| Compound | Symmetry | Method | Remark | Result |
|---|---|---|---|---|
| AuIn<sub>5</sub>S<sub>4</sub>Se<sub>4</sub> | P-42m | r2SCAN+rVV10 | - | unit-cell volume (Z = 1) 371.4 Å³ |
| MgIrCuZn intermetallic | Pmmm | DFT (r2SCAN) | - | unit-cell volume 55.12 Å³; number of atoms in the cell 4 |
| Ag2ZnO4 | I41/amd | MACE-MPA-0 (machine-learned potential) | - | unit-cell volume (28 atoms) 386.6 Å³ |
| beta-AlB<sub>4</sub>Yb | - | DFT (r2SCAN) | - | unit-cell volume (24 atoms) 237.6 Å³ |
| BrClPb | Cmmm | DFT (PBEsol) | - | unit-cell volume (12 atoms) 419.4 Å³ |
| Sr<sub>2</sub>FeAuO<sub>6</sub> (strontium iron gold oxide) | R-3 | hybrid DFT (HSE06) | not the ground state; doubtful | unit-cell volume (hexagonal axes, 30 atoms) 366.4 Å³; volume per atom 12.21 Å³ |
| TiAl3 | P63/mmc | DFT (r2SCAN) | - | unit-cell volume (8 atoms) 124.6 Å³; volume per atom 15.58 Å³ |
| Ti<sub>5</sub>PdSb<sub>2</sub> (titanium palladium antimonide) | P-4m2 | DFT (r2SCAN) | - | unit-cell volume (8 atoms) 138.2 Å³ |
| zircon-type O<sub>4</sub>VY | - | revPBE+D3 | - | unit-cell volume (Z = 4) 321.1 Å³ |
| AlInO3 | P63/mmc | DFT (r2SCAN) | - | unit-cell volume (10 atoms) 108.7 Å³ |
| Ca4MnO5 | R-3m | r2SCAN+U | - | unit-cell volume (hexagonal axes) 789.6 Å³; number of formula units Z 6 |
| CGe<sub>4</sub>PbSi<sub>3</sub>Sn | Cm | optB88-vdW | - | unit-cell volume 456.7 Å³; number of atoms in the cell 20 |
| Hf<sub>4</sub>GaSi (hafnium gallium silicide) | I422 | DFT (r2SCAN) | - | unit-cell volume (Z = 2) 228.9 Å³ |
| YScInN<sub>3</sub> (yttrium scandium indium nitride) | I4mm | r2SCAN+rVV10 | - | unit-cell volume (12 atoms) 155.2 Å³; volume per atom 12.93 Å³ |
| La<sub>3</sub>NiO<sub>8</sub>SrZn | Cm | r2SCAN+U | - | unit-cell volume (Z = 2) 374.6 Å³ |
| Pb<sub>6</sub>STe<sub>5</sub> | C2/m | DFT (PBEsol) | - | unit-cell volume (Z = 2) 763.4 Å³; volume per atom 31.81 Å³ |
| CoNi<sub>2</sub>Cu<sub>3</sub> intermetallic | Pmmm | MACE-MPA-0 (machine-learned potential) | - | unit-cell volume 68.55 Å³; number of atoms in the cell 6; volume per atom 11.42 Å³ |
| RbAlO2 | P2/m | DFT (r2SCAN) | - | unit-cell volume (16 atoms) 259.8 Å³ |
| PtAu | Pm-3m | DFT (PBE) | - | unit-cell volume 33.81 Å³; number of formula units Z 1 |
| In<sub>31</sub>CrO<sub>32</sub> (indium chromium oxide) | I4mm | DFT (r2SCAN) | - | unit-cell volume (Z = 2) 2314 Å³ |
| Ag2HgSnS3Se | Cm | BEEF-vdW | - | unit-cell volume 433.8 Å³; number of atoms in the cell 16 |
| CaMgSi (calcium magnesium silicide) | P4/nmm | SevenNet-0 (machine-learned potential) | - | unit-cell volume 140.0 Å³; number of formula units Z 2 |
| AlI3 | P21/c | HSE06+D3 | - | unit-cell volume (Z = 4) 619.5 Å³ |
| V<sub>2</sub>ZnC (vanadium zinc carbide) | R-3m | DFT (r2SCAN) | - | unit-cell volume (hexagonal axes) 141.1 Å³; number of atoms in the cell 12 |
| CuSbTe | Pnma | DFT (r2SCAN) | - | unit-cell volume (12 atoms) 341.4 Å³ |
| IrAsTe | Pca21 | DFT (PBEsol) | - | unit-cell volume 234.7 Å³; number of formula units Z 4; volume per atom 19.56 Å³ |
| Ga<sub>3</sub>InS<sub>4</sub>Te<sub>2</sub> | Cm | optPBE-vdW | - | unit-cell volume 564.3 Å³; number of formula units Z 2 |
| Ba3Al3N5 | P-1 | DFT (r2SCAN) | - | unit-cell volume 356.6 Å³; number of formula units Z 2 |
| KFeO<sub>2</sub> (potassium iron oxide) | Pbca | r2SCAN0 | - | unit-cell volume (64 atoms) 988.2 Å³ |
| Rh3Ge2 | P-3m1 | DFT (PBEsol) | - | unit-cell volume (5 atoms) 73.94 Å³ |
| Cs<sub>2</sub>LiAlF<sub>6</sub> (cesium lithium aluminum fluoride) | R-3m | DFT (PBEsol) | - | unit-cell volume (hexagonal axes, Z = 6) 912.0 Å³ |
| Nb<sub>2</sub>CrB<sub>2</sub> (niobium chromium boride) | P4/mbm | DFT (r2SCAN) | - | unit-cell volume 114.2 Å³; number of formula units Z 2 |